[DFT-r2SCAN] CuMg3RhY3Zn (P-6): theoretical band gap = 0.00 eV
[DFT-HSE06] Ca3InP3 (Pnma): theoretical Eg (direct) = 1.67 eV, theoretical band gap with SOC = 1.67 eV